Calculated properties

| compound | symmetry | method | result |
|---|---|---|---|
| CuMnTe₄ | P2₁/c | r2SCAN+rVV10 | Mn spin moment magnitude (with SOC) 4.20 Bohr magnetons; spin contribution to the total magnetic moment with SOC 4.12 μB per formula unit |
| Pu₂AsS | R3̄m | r2SCAN | Pu spin moment magnitude (with SOC) 4.64 Bohr magnetons; As spin moment magnitude (with SOC) 0.14 Bohr magnetons |
| PaCoGeH | P6̄m2 | r2SCAN | Co spin moment magnitude (with SOC) 0.95 Bohr magnetons |
| Na₃PuO₄(OH)₂ | Fdd2 | r2SCAN+U | Pu spin moment magnitude (with SOC) 0.97 Bohr magnetons; spin contribution to the total magnetic moment with SOC 0.96 μB per formula unit |